{"formula": "magnesium lead arsenide (Mg₂PbAs₂)", "sg": "No. 164", "case": "temperature: 300", "xc": "Boltzmann equation in PBEsol", "average lattice thermal conductivity at room temperature from the Boltzmann transport equation (PBEsol) [W/(m K)]": 1.41, "lattice thermal conductivity along the least conductive direction at room temperature (BTE, PBEsol) [W/(m K)]": 1.32, "ratio of highest to lowest directional lattice thermal conductivity at room temperature from the Boltzmann transport equation with PBEsol": 1.11, "average phonon linewidth-to-frequency ratio at room temperature from the Boltzmann transport equation with PBEsol [%]": 3.70, "interband tunnelling share of κ_lat at room temperature (Boltzmann equation, PBEsol functional) [%]": 6.00}
{"formula": "AgInTeSe", "sg": "No. 24", "case": "temperature: 300", "xc": "Boltzmann equation in PBEsol", "remark": "without scattering by electrons", "average lattice thermal conductivity at room temperature from the Boltzmann transport equation (PBEsol) [W/(m K)]": 1.36, "lattice thermal conductivity along the least conductive direction at room temperature (BTE, PBEsol) [W/(m K)]": 1.33, "ratio of highest to lowest directional lattice thermal conductivity at room temperature from the Boltzmann transport equation with PBEsol": 1.04}
{"formula": "chalcopyrite BeGeP₂", "case": "temperature: 300", "xc": "Boltzmann equation in PBEsol", "average lattice thermal conductivity at room temperature from the Boltzmann transport equation (PBEsol) [W/(m K)]": 57.35, "lattice thermal conductivity along the least conductive direction at room temperature (BTE, PBEsol) [W/(m K)]": 56.97, "ratio of highest to lowest directional lattice thermal conductivity at room temperature from the Boltzmann transport equation with PBEsol": 1.02, "average phonon linewidth-to-frequency ratio at room temperature from the Boltzmann transport equation with PBEsol [%]": 0.24, "interband tunnelling share of κ_lat at room temperature (Boltzmann equation, PBEsol functional) [%]": 0.32}
{"formula": "TlSe-type thallium indium ditelluride", "case": "temperature: 300", "xc": "Boltzmann equation in PBEsol", "average lattice thermal conductivity at room temperature from the Boltzmann transport equation (PBEsol) [W/(m K)]": 0.46, "lattice thermal conductivity along the least conductive direction at room temperature (BTE, PBEsol) [W/(m K)]": 0.27, "ratio of highest to lowest directional lattice thermal conductivity at room temperature from the Boltzmann transport equation with PBEsol": 3.14, "average phonon linewidth-to-frequency ratio at room temperature from the Boltzmann transport equation with PBEsol [%]": 7.60, "interband tunnelling share of κ_lat at room temperature (Boltzmann equation, PBEsol functional) [%]": 14.00, "experiment": "thermal conductivity = 0.5 W/(m K) (TlSe type)"}